Calculated properties

When cristobalite-like boron phosphate is calculated with HSE06 hybrid DFT, the net moment is 0.00 μB per atom.